Computed values

Task: estimate the r2SCAN with HSE06 band edges result for a vacant La site in MoLa6O12 (R-3) (remark: further charges may be stable).
Answer: number of singly occupied orbitals in the +3 charge state 0.00, number of singly occupied orbitals in the +2 charge state 1, number of singly occupied orbitals in the 0 charge state 1 and number of singly occupied orbitals in the -3 charge state 0.00